Calculated properties

Ca3Cu3Si (C2/m) by r2SCAN meta-GGA -> nearest neighbours (Cu–Si) 2.36 Å, nearest neighbours (Cu–Cu) 2.44 Å, nearest neighbours (Ca–Cu) 2.92 Å
Fr2LiCr3F12 (R-3m) by r²SCAN+U -> nearest neighbours (Cr–F) 1.87 Å, nearest neighbours (Li–F) 2.05 Å, nearest neighbours (Fr–F) 3.11 Å
K2MnInBr6 (P-1) by r²SCAN+U+rVV10 -> nearest neighbours (Mn–Br) 2.54 Å, nearest neighbours (In–Br) 2.67 Å, nearest neighbours (K–Br) 3.14 Å
Na2CaMgF6 (P21/c) by r2SCAN meta-GGA -> nearest neighbours (Mg–F) 1.97 Å, nearest neighbours (Ca–F) 2.21 Å, nearest neighbours (Na–F) 2.28 Å
LaSc4Te6 (Cmcm) by r²SCAN+rVV10 -> nearest neighbours (Sc–Te) 2.91 Å, nearest neighbours (La–Te) 3.19 Å
Ca3Pd2Zn4 (C2/m) by r2SCAN meta-GGA -> nearest neighbours (Pd–Zn) 2.53 Å, nearest neighbours (Ca–Zn) 3.03 Å
Rb2Y2NpO6 (C2/m) by r2SCAN meta-GGA -> nearest neighbours (Np–O) 2.23 Å, nearest neighbours (Y–O) 2.27 Å, nearest neighbours (Rb–O) 2.98 Å
SrSnSb2 (I4/mcm) by r²SCAN+rVV10 -> nearest neighbours (Sn–Sb) 2.88 Å, nearest neighbours (Sr–Sb) 3.51 Å
TmMn12 (I-4m2) by r2SCAN meta-GGA -> nearest neighbours (Mn–Mn) 2.50 Å, nearest neighbours (Tm–Mn) 3.11 Å
Fr5Br4F (I4) by r²SCAN+rVV10 -> nearest neighbours (Fr–F) 2.94 Å, nearest neighbours (Fr–Br) 3.56 Å
IrS4 (P21/c) by r²SCAN+rVV10 -> nearest neighbours (S–S) 2.04 Å, nearest neighbours (Ir–S) 2.33 Å
MoPt (Pmma) by r2SCAN meta-GGA -> nearest neighbours (Mo–Mo) 2.73 Å, nearest neighbours (Pt–Pt) 2.73 Å
NdRe2 (P63/mmc) by r2SCAN meta-GGA -> nearest neighbours (Re–Re) 2.70 Å, nearest neighbours (Nd–Re) 3.19 Å
La2ZrPt3Si4 (P-4m2) by r2SCAN meta-GGA -> nearest neighbours (Pt–Si) 2.44 Å, nearest neighbours (Zr–Si) 2.67 Å, nearest neighbours (La–Si) 3.25 Å
Sc5IrPt2 (Pbam) by r2SCAN meta-GGA -> nearest neighbours (Sc–Ir) 2.57 Å, nearest neighbours (Sc–Pt) 2.62 Å
potassium tetrathionate (Cc) by r2SCAN meta-GGA -> nearest neighbours (S–O) 1.45 Å, nearest neighbours (S–S) 2.01 Å, nearest neighbours (K–O) 2.63 Å
CaScRuO6 (P-31c) by r2SCAN meta-GGA -> nearest neighbours (Ru–O) 1.88 Å, nearest neighbours (Sc–O) 2.08 Å, nearest neighbours (Ca–O) 2.36 Å
V2RhPt3 (Pmm2) by r2SCAN meta-GGA -> nearest neighbours (V–Rh) 2.64 Å, nearest neighbours (Rh–Pt) 2.66 Å, nearest neighbours (V–Pt) 2.68 Å
Rb2Pb2Ti2O7 (P-3m1) by r2SCAN meta-GGA -> nearest neighbours (Ti–O) 1.81 Å, nearest neighbours (Pb–O) 2.19 Å, nearest neighbours (Rb–O) 2.99 Å
CuMo3O10·H2O (Pnma) by r²SCAN+U -> nearest neighbours (O–H) 0.97 Å, nearest neighbours (Mo–O) 1.70 Å, nearest neighbours (Cu–O) 1.93 Å
Ag3VSeS3 (R3m) by r²SCAN+rVV10 -> nearest neighbours (V–S) 2.23 Å, nearest neighbours (V–Se) 2.41 Å, nearest neighbours (Ag–S) 2.46 Å
Cs4CaCd3Cl12 (Im-3m) by r²SCAN+rVV10 -> nearest neighbours (Cd–Cl) 2.58 Å, nearest neighbours (Ca–Cl) 2.67 Å, nearest neighbours (Cs–Cl) 3.71 Å
CsBaAu3H6 (R3) by r2SCAN meta-GGA -> nearest neighbours (Au–H) 1.64 Å, nearest neighbours (Ba–H) 2.70 Å, nearest neighbours (Cs–H) 3.21 Å
Ca6Rh2Sn (Immm) by r2SCAN meta-GGA -> nearest neighbours (Rh–Rh) 2.58 Å, nearest neighbours (Ca–Rh) 2.90 Å, nearest neighbours (Ca–Sn) 3.23 Å